With HSEsol, we obtain for C15 YAl2 a cell volume V of 476.6 Å³ and a number of formula units Z of 8.